Simulation summary

- amorphous Fe-B-Si (12 at.% B and 9 at.% Si, balance Fe): r2SCAN meta-GGA (remark: a learned potential made the glass; this method failed its lab check) lattice thermal conductivity κ$_L$ at 300 K 0.95 W/(m·K)
- amorphous Co-B (34 at.% B, balance Co): r2SCAN meta-GGA (remark: a learned potential made the glass; this method failed its lab check) lattice thermal conductivity κ$_L$ at 300 K 0.89 W/(m·K)
- amorphous Fe60Co20B14Si6: r2SCAN meta-GGA (remark: a learned potential made the glass; this method failed its lab check) lattice thermal conductivity κ$_L$ at 300 K 0.92 W/(m·K)